Simulation summary

1. Al1 Sc2 Ti1 (Cmcm): r²SCAN unit cell volume 323.2 Å³, number of formula units Z 4
2. Fe2 Mn1 Ni2 Pt2 (C2/m): PBEsol volume of the conventional unit cell (Z = 2) 173.9 Å³
3. Al1 As4 Ga5 P2 (C2/m): PBEsol conventional cell volume 428.7 Å³, number of atoms in the cell 24
4. Li6NI3 (I4/m): PBE volume of the unit cell (Z = 2) 433.7 Å³